PET-OMat-S (machine-learned potential) predicts that Ta2MoSi6 (Immm, #71) has a volume of the conventional unit cell of 258.5 Å³ and a number of atoms in the cell of 18.
r²SCAN+rVV10 gives CsHg2ScCl6 (C2/m, #12) a volume of the conventional unit cell (20 atoms) of 536.8 Å³.
r2SCAN predicts that CaSc2MgAu4 (R-3m, #166) has a volume of the conventional unit cell (hexagonal axes, 24 atoms) of 476.9 Å³.
PET-OMat-S (machine-learned potential) predicts that ZrPt3 (P6_3/mmc, #194) has a volume of the conventional unit cell of 132.5 Å³ and a number of atoms in the cell of 8.
PBEsol gives CoPd3Si4 (Pm, #6) a volume of the conventional unit cell of 109.7 Å³ and a number of atoms in the cell of 8.
TM gives PdTeSe (P3m1, #156) a volume of the conventional unit cell of 65.12 Å³ and a number of formula units Z of 1.
rVV10 predicts that Ti2SnAsTe2 (P-4m2, #115) has a volume of the conventional unit cell of 133.0 Å³ and a number of formula units Z of 1.
PET-MAD-S 1.6 (machine-learned potential) gives Cd2SnGeN4 (I-4) a volume of the conventional unit cell of 229.1 Å³, a number of formula units Z of 2 and a volume per atom of 14.32 Å³.
PBE predicts that K2CaHfTe4 (P2/m) has a volume of the conventional unit cell (8 atoms) of 279.8 Å³ and a volume per atom of 34.97 Å³.
HSE06 predicts that Ni3InN (Pm-3m) has a volume of the conventional unit cell (Z = 1) of 56.15 Å³.
r2SCAN gives Li2IrCu (Pmmm, #47) a volume of the conventional unit cell (Z = 1) of 50.44 Å³.
PBEsol predicts that Ta2CrZn (P4/mmm, #123) has a volume of the conventional unit cell of 59.96 Å³ and a number of atoms in the cell of 4.
r²SCAN+D4 predicts that SrCaNI (P6_3mc, #186) has a volume of the conventional unit cell (Z = 2) of 196.6 Å³ and a volume per atom of 24.57 Å³.
r2SCAN gives BaInSnP2 (P-3m1, #164) a volume of the conventional unit cell of 279.9 Å³ and a number of atoms in the cell of 10.
PBEsol predicts that SrNi2As2 (I4/mmm, #139) has a volume of the conventional unit cell (Z = 2) of 172.0 Å³ and a volume per atom of 17.20 Å³.
r2SCAN gives Sn6SiO8 (P6_3mc, #186) a volume of the conventional unit cell of 549.9 Å³ and a number of atoms in the cell of 30.
HISS gives HfCoGa5 (P4/mmm, #123) a volume of the conventional unit cell of 108.3 Å³ and a number of atoms in the cell of 7.
SevenNet-0 (machine-learned potential) predicts that cubic AlSb has a volume of the conventional unit cell of 241.9 Å³, a number of atoms in the cell of 8 and a volume per atom of 30.24 Å³.
r2SCAN predicts that ordered In0.25Al0.75P (Amm2, #38) has a volume of the conventional unit cell of 346.9 Å³ and a number of atoms in the cell of 16.
r²SCAN-L gives Cr8BC3 (P422) a volume of the conventional unit cell of 107.8 Å³ and a number of formula units Z of 1.
r2SCAN predicts that SrTaSO7 (P1, #1) has a volume of the conventional unit cell of 277.0 Å³ and a number of atoms in the cell of 20.
r2SCAN predicts that Os2Al3 (I4/mmm, #139) has a volume of the conventional unit cell (Z = 2) of 136.6 Å³.
r²SCAN+rVV10 gives CsAg3Se2 (C2/m, #12) a volume of the conventional unit cell (Z = 4) of 613.9 Å³.
GFN1-xTB (tight binding) gives SnBi2Te4 (F222, #22) a volume of the conventional unit cell (28 atoms) of 849.6 Å³.